First-principles data

We ran PBE0 on Hf1 S8 Si2 Ti1 (I-4m2, No. 119) (ε_[100] = -0.75%, uniaxial) and found that its theoretical energy band gap is 2.55 eV.
We ran HSE06 on Ge3 O9 Sb2 (P63/m, No. 176) and found that its theoretical energy band gap is 4.47 eV.
We ran r2SCAN on Mo3 Ti5 (Pmm2, No. 25) and found that its theoretical energy band gap is 0.00 eV. Experiment gives Ti0.625Mo0.375 (alloy, bcc, Im-3m) a band gap of 0 eV (a metal, no gap).
We ran PBEsol+U on As2 Fe2 O7 (C2/m, No. 12) (in the unit cell of Fe2P2O7) and found that its theoretical energy band gap is 1.34 eV.
When RbNpO2(CO3) (Pmn21) is calculated with HSE06, the theoretical energy band gap is 3.97 eV.
When Ag1 Al6 La2 Si4 (R-3m, No. 166) is calculated with r2SCAN, the theoretical energy band gap is 0.00 eV.
We ran r2SCAN on La2Mn2Fe15 (R-3m) and found that its theoretical energy band gap is 0.00 eV.
We ran LDA on C14H12N2S4 (P-1, No. 2) (external pressure of 2 GPa) and found that its theoretical energy band gap is 0.62 eV.